Computed values

* monoclinic S2Se2SnTa (space group Pm), SL with (m, n) = (1, 1): PBE+D3(BJ) mean distance from Se to its 3 nearest neighbours 2.676 Å, mean distance from S to its 3 nearest neighbours 2.563 Å